DFT results

HSE predicts that HfAc$_{2}$N$_{2}$S$_{2}$ (I4/mmm) (-1.5% uniaxial strain along [001]) has a mean transverse strain of 0.192 %.

r2SCAN+D3(BJ) predicts that InGa7Se6S2 (P3m1) (+2% uniaxial strain along [11-20]) has a mean transverse strain of -0.502 %.

GGA-PBEsol predicts that Al$_{2}$Co$_{3}$V (P4/mmm) (+2.4% uniaxial strain along [001]) has a mean transverse strain of -1.047 %.

r²SCAN gives ZrHfN$_{2}$O (I4mm) (+1% uniaxial strain along [110]) a mean transverse strain of -0.207 %.